{"formula": "orthorhombic InMg₂PN₄", "sg": "Pmn2₁", "xc": "DFT-r2SCAN", "computed band gap of the nonpolar reference structure [eV]": 0.65}